Simulation summary

| Crystal | Space group | Theory | Result |
|---|---|---|---|
| Ge1 Hf2 O8 Zr1 | I-42m, no. 121 | r2SCAN meta-GGA | unit cell volume (Z = 2) 261.1 Å³ |
| Cd1 Ge1 Na2 O4 | I-4, no. 82 | r2SCAN meta-GGA | unit cell volume (Z = 2) 232.0 Å³; volume per atom 14.50 Å³ |
| Ge7S8 | Imm2 | r²SCAN+D4 | unit cell volume (Z = 2) 746.1 Å³ |
| Ba1 O6 Pd1 Sr1 Te1 | I-4, no. 82 | r2SCAN meta-GGA | unit cell volume 279.0 Å³; number of formula units Z 2 |